Computed values

formula & symmetry & theory & remark & magnetic moment [μB per formula unit] \\
\hline
U2Bi2Pb2O11 & #6 & DFT-r2SCAN & - & 0.00 \\
MnY7Cl12 & #148 & r2SCAN+rVV10 & - & 0.00 \\
NiCd & Fd-3m & DFT-r2SCAN & - & 0.47 \\
CrI3 & #12 & r2SCAN+rVV10 & the magnetic order is undecided & 3.0 \\
Ta5VRu4 & P4/mmm & DFT-r2SCAN & - & 0.76 \\
Pt5Fe4Nb & #123 & DFT-PBEsol & other calculations of this phase find no net moment & 12.77 \\
MnB2 & #65 & vdW-DF-C09 & not the ground state & 1.92 \\
GaZrY & #139 & DFT-r2SCAN & - & 0.00 \\
Co6GaAl5 & Cmmm & DFT-r2SCAN & - & 0.00 \\
GaLa4Te3 & #13 & r2SCAN+rVV10 & - & 0.00 \\
PtCoVNb & #47 & DFT-r2SCAN & - & 0.00 \\
CaHSeI & #186 & r2SCAN+rVV10 & - & 0.00 \\